Computed values

optB88-vdW run on SrCa2Se3 [P-3m1, #164] finished: unit cell volume (6 atoms) = 166.1 Å³, volume per atom = 27.69 Å³
SCAN+rVV10 run on ZrTe2S [P21/m] finished: unit cell volume (8 atoms) = 206.8 Å³
hybrid DFT (HSE06) run on Rb2ZrI6 [Fm-3m] finished: unit-cell volume (36 atoms) = 1628 Å³
DFT (r2SCAN) run on Ba4TiO6 [R-3c, #167] finished: unit cell volume (hexagonal axes, Z = 6) = 1153 Å³, volume per atom = 17.47 Å³
mBEEF run on InAl3Sb2As2 [R3m, #160] finished: unit cell volume (hexagonal axes) = 655.4 Å³, number of formula units Z = 3
DFT (r2SCAN) run on Cu3Pd3In2SnSb [Pm, #6] finished: cell volume V = 179.2 Å³, number of formula units Z = 1
DFT (r2SCAN) run on Ti3Cu4 [I4/mmm, #139] finished: cell volume (14 atoms) = 192.5 Å³, volume per atom = 13.75 Å³
BEEF-vdW run on jeppeite (K2Ti6O13) [C2/m, #12] finished: cell volume = 552.7 Å³, number of atoms in the cell = 42
PET-OMat-S (machine-learned potential) run on In2Cu [Fm-3m, #225] finished: conventional cell volume (Z = 4) = 258.5 Å³
DFT (PBEsol) run on K2NiF4-type K2CoF4 finished: cell volume V = 210.7 Å³, number of formula units Z = 2, volume per atom = 15.05 Å³
DFT (PBEsol) run on hexagonal FeTe [P63/mmc] finished: volume of the unit cell = 71.24 Å³, number of atoms in the cell = 4
DFT (r2SCAN) run on Pb2CaB6O12 [R-3, #148] finished: unit cell volume (hexagonal axes, 63 atoms) = 755.4 Å³, volume per atom = 11.99 Å³